Simulation summary

According to r2SCAN, the (001) face of neighborite (NaMgF<sub>3</sub>) (terminated by 2 F, with F beneath) has a surface formation energy of 0.79 J m⁻². At the a hydrogen-like model (on r2SCAN+rVV10's band mass) level, Zr<sub>Cu</sub> in monoclinic Cu<sub>2</sub>CdGeTe<sub>3</sub>Se (Cm) (remark: a hydrogen-like estimate) shows a donor transition level below the conduction band minimum of 0.02 eV. According to r2SCAN shifted to the HSE06 gap, AlSnTaO6 (P-31c) has a long-wavelength refractive index of 2.02, an optical dielectric constant of 4.07, a refractive index n (λ = 589 nm) of 2.06, a long-wavelength birefringence of 0.074, a birefringence value (Δn) at λ = 589 nm of 0.076 and an Abbe number (ν<sub>d</sub>) of 36. According to r2SCAN, AlB2-type VB2 (P6/mmm) (-2.4% biaxial strain in the (0001) plane) (remark: without LO-TO splitting) has a maximum zone-center phonon frequency (no LO-TO splitting) of 1034 cm⁻¹. According to full matrix elements in PBEsol, on HSE06's bands, corundum-type In<sub>2</sub>O<sub>3</sub> has a hole mobility μ<sub>h</sub> (full matrix elements) of 3.5 cm²/(V s). At the r2SCAN+U level, BaLaCrTiO6 (Pmma) shows an average QTAIM atomic volume of Ba of 20.0 Å³, an average QTAIM atomic volume of La of 17.7 Å³, an average QTAIM atomic volume of Cr of 7.2 Å³, an average QTAIM atomic volume of Ti of 6.8 Å³ and an average QTAIM atomic volume of O of 11.7 Å³. At the HSE06 level, the (10-10) face of trigonal ScAgSe<sub>2</sub> (P-3m1) (t<sub>film</sub> = 10.0 Å) shows a surface formation energy of 0.53 J m⁻². At the PBEsol level, tetragonal ZnCdHg<sub>2</sub>Te<sub>4</sub> (P-42m) shows a softest optical mode frequency at q = 0 (negative if unstable) of 19.17 cm⁻¹, an average κ<sub>L</sub> at 300 K of 1.738 W/(m K), a κ<sub>lat</sub> ⊥ c at 300 K of 1.832 W/(m K) and a lattice thermal conductivity (κ<sub>xx</sub> + κ<sub>yy</sub> + κ<sub>zz</sub>)/3 at 300 K with one isotope per element of 1.745 W/(m K). According to HSE06, monoclinic SrHf(PO<sub>4</sub>)<sub>2</sub> (C2/c) has a computed band gap of 6.95 eV. According to HSE06 + spin-orbit coupling, K2GeAs2 (Ibam) has a Seebeck coefficient S<sub>a</sub> of the undoped material at 900 K of -622 μV K⁻¹, an intrinsic Seebeck coefficient along the b axis at 900 K of -482 μV K⁻¹ and a Seebeck coefficient along c at zero doping and T = 900 K of 9 μV K⁻¹. According to r2SCAN+rVV10, monoclinic C<sub>2</sub>H<sub>8</sub>I<sub>6</sub>N<sub>4</sub>S<sub>2</sub> (C2/c) has an E<sub>f</sub> of -0.21 eV atom⁻¹. At the r2SCAN+rVV10 level, HgFe2S2 (I4/mmm) shows a net magnetization of 0.00 Bohr magnetons per atom. According to r2SCAN, tetragonal VWRu (P4/nmm) has an E<sub>f</sub> of -0.12 eV atom⁻¹. According to r2SCAN+rVV10, orthorhombic Y<sub>2</sub>Mn<sub>3</sub>P<sub>4</sub> (Cmce) has an E<sub>f</sub> of -0.96 eV atom⁻¹. According to r2SCAN, tetragonal Ca<sub>2</sub>Pt<sub>3</sub>AuGe<sub>4</sub> (P-4m2) has an ε″ (interband, 3 eV) of 6.9 and an ε″ (interband, 5 eV) of 6.8. At the r2SCAN+U level, monoclinic YWO<sub>4</sub> (C2) shows an E<sub>f</sub> of -2.94 eV atom⁻¹.